Simulation summary

Calculations on orthorhombic BiAu2Sr2 [Immm] with HSE06 (remark: doubtful) yield a total-energy difference E − E_Cmmm of 53.54 meV/atom.